First-principles data

Crystal & Space group & Case & Method & Remark & Result & lab value \\
\hline
B4 Fe2 Ir3 Y2 & Fmmm, No. 69 & - & r²SCAN & - & formation energy -0.64 eV atom⁻¹ & - \\
Ti4InC2Te & P-6m2 & - & r²SCAN & - & volume-normalized absorption cross section of a small nanosphere in water (400–700 nm) 15 μm²/μm³; volume-normalized absorption cross section of a small nanosphere in water (700–1350 nm) 5.7 μm²/μm³ & - \\
Cl3 Cu3 H6 O6 Y1 & P-3m1, No. 164 & - & r²SCAN & - & average phonon frequency of the Y atoms 155 cm^-1; average phonon frequency of the Cu atoms 194 cm^-1; average phonon frequency of the O atoms 460 cm^-1; average phonon frequency of the H atoms 1662 cm^-1; average phonon frequency of the Cl atoms 129 cm^-1 & - \\
Cu2(PO4)(OH) & P21/c & - & r²SCAN+U & - & O 2p electron count per atom (filled states) 5.1; occupied O 2p band center relative to the valence band maximum -3.48 eV & - \\
Ge2 La2 Pt1 & C2/m, No. 12 & - & r²SCAN & - & unscreened free-carrier plasma energy ħω_p 1.94 eV; smallest principal Drude plasma energy ħω_p 1.25 eV; lowest plasmon excitation energy 13.67 eV; solar absorptivity of the opaque material 53 %; daylight transmittance of a 10 nm film 29 %; width of the hyperbolic region 0.00 eV & - \\
K3 Pr1 Se6 Tb2 & C2/m, No. 12 & - & r²SCAN+rVV10 & - & volume 29.4 Å³/atom & - \\
Tl5I2Cl3 & C2/m & - & r²SCAN+rVV10 & - & computed minimum vertical band gap in the presence of SOC 2.09 eV & - \\
Al2 Ca2 Pd5 Sn1 & P4/mbm, No. 127 & - & r²SCAN & - & absorptive part of the interband relative permittivity at 0.5 eV 64; absorptive part of the interband relative permittivity at 0.75 eV 55; absorptive part of the interband relative permittivity at 1 eV 37; absorptive part of the interband relative permittivity at 1.25 eV 26; absorptive part of the interband relative permittivity at 1.5 eV 20; absorptive part of the interband relative permittivity at 2 eV 12 & - \\
Cd2 Ge1 O6 Zn3 & R3, No. 146 & - & GGA-PBEsol & - & directional harmonic mean hole mass ⟨1/m_h*⟩⁻¹ 0.698 mₑ & - \\
Ca1 In3 & I4/mmm, No. 139 & - & r²SCAN & - & width of the hyperbolic region 0.00 eV; absorptive part ε_2 of the interband dielectric function averaged from 800 to 2500 nm 45 & - \\
zinc-blende Si0.5Ge0.5 & - & Be substituting for Si, on 1 of 16 sublattice sites & r²SCAN & - & energy of substitution 1.41 eV & - \\
Ir5 Mn1 & Cmmm, No. 65 & - & r²SCAN & doubtful: it includes the strain energy of another functional's geometry & formation energy -0.14 eV atom⁻¹ & - \\
C6 Cr23 & Fm-3m, No. 225 & - & r²SCAN & - & unscreened free-carrier plasma energy ħω_p 0.96 eV; smallest principal Drude plasma energy ħω_p 0.79 eV; lowest plasmon excitation energy 13.03 eV; solar absorptivity of the opaque material 41 %; daylight transmittance of a 10 nm film 14 %; absorptive part ε_2 of the interband dielectric function averaged from 800 to 2500 nm 47 & - \\
NaCl-type BaO & - & - & optB86b-vdW & - & formation energy -2.75 eV atom⁻¹ & formation enthalpy -2.868 eV/atom (NaCl type, 298 K) \\
As2 Mo1 O8 Tl1 & P-1, No. 2 & - & r²SCAN+U & - & μ_0M_s 0.062 T & - \\
Cl6 K3 Mn1 & P21/c, No. 14 & - & r²SCAN+U+rVV10 & - & mean Mn spin magnetic moment including the spin polarization it induces 4 μ_B & - \\
Al4 Ba1 & I4/mmm, No. 139 & - & GGA-PBEsol & without LO-TO splitting & highest Γ-point phonon frequency 342 cm^-1 & - \\
Cs1 O4 Os1 & I41/a, No. 88 & - & r²SCAN & - & convex hull distance ΔE_hull 0.0 meV atom⁻¹; atomisation energy per atom 4.76 eV atom⁻¹; volumetric mass density 4.96 g/cm^3; heat of formation with spin-orbit effects included -1.399 eV atom⁻¹ & - \\
SnO2-ZnO-WO3-Ga2O3 glass (molar ratio 52.8:22.8:20.7:3.6) & - & - & r²SCAN+rVV10 & a learned potential made the glass & specific mass 6.39 g/cm^3 & - \\
film of Zr2InN (0001) (P63/mmc) on calcium fluoride (111) (Fm-3m) & - & - & r²SCAN+rVV10 & - & shortest nearest-neighbor distance across the interface 2.13 Å; interface dipole barrier 1.16 eV & - \\
Br1 S1 Sb1 & Pnma, No. 62 & - & r²SCAN+rVV10 & - & formation energy -0.52 eV atom⁻¹ & - \\
Al5 Co2 Ni2 Pt1 & P4/mmm, No. 123 & (101)-oriented surface, 5.5-Å-thick slab & GGA-PBEsol & - & D(E) averaged from about 0.2 eV below to about 0.2 eV above E_F 0.682 states/eV per atom; near-E_F spin polarization -22.01 %; largest atomic spin magnetic moment 1.187 μ_B & - \\
CaMg2Zn9 & R-3m & - & r²SCAN & - & intensity reflection coefficient at 450 nm 74 %; intensity reflection coefficient at 550 nm 73 %; intensity reflection coefficient at 633 nm 69 %; intensity reflection coefficient at 650 nm 68 % & - \\
kesterite Cu2ZnGeS4 & - & under biaxial strain of +3% in the (110) plane, other dimensions fixed & MACE-MPA-0+D3(BJ) (machine-learned potential) & - & ΔE vs. the undeformed cell 18.28 meV atom⁻¹; average in-plane stress (tensile positive) 4.972 GPa & - \\
Co1 Pt1 Ti2 & P2/m, No. 10 & - & r²SCAN & - & magnetization M 0.07 μB per atom & - \\
Ac1 La1 O2 Te1 & Pmmn, No. 59 & - & r²SCAN+rVV10 & - & G 37 GPa; Young's modulus of elasticity 94 GPa & - \\
Lu3 O24 Y13 & P1, No. 1 & - & r²SCAN & - & α_e 1.88; electron polaron binding energy E_p 139 meV; polaron-renormalized electron effective mass 0.77 mₑ; Fröhlich electron-phonon coupling parameter for holes 7.46; mean energy of the longitudinal polar phonons 72 meV & - \\
3R-CuGaO2 & - & Ni substituting for Cu & r²SCAN with HSE06 band edges & - & ZPL energy for electron capture by the +1 charge state 1.47 eV; structural relaxation energy after a defect of charge +1 captures an electron 0.18 eV; PL peak position for radiative electron capture by the +1 charge state 1.28 eV; emission FWHM at 300 K for electron capture in charge state +1 0.23 eV & - \\
Sn6 Ta6 Y1 & P6/mmm, No. 191 & - & r²SCAN & - & formation energy -0.24 eV atom⁻¹ & - \\
As1 O4 Pd2 & P-1, No. 2 & - & r²SCAN & - & μ_0M_s 0.050 T; degree of spin polarisation at the Fermi energy 75 % & - \\
Al8As5Sb3 & R3m & - & PBEsol+D3(BJ) & - & directional harmonic mean hole mass ⟨1/m_h*⟩⁻¹ 0.266 mₑ & - \\
Br1 Cl5 Rb2 V1 & I4mm, No. 107 & Ta substituting for vanadium, on 1 of 4 sublattice sites & SCAN+rVV10 & doubtful: it includes the strain energy of another functional's geometry & energy of substitution -1.70 eV & - \\